Calculated properties

crystal; symmetry; method; result
half-Heusler ScAuSn; F-43m; r2SCAN shifted to the HSE06 gap; "α at 589 nm (direct transitions only) 43 per μm; photovoltaic efficiency limit of a 0.5 μm film from direct optical transitions 1.3 %"
CuZn2GaSe4; I-4, #82; r²SCAN; enthalpy of formation -0.71 eV per atom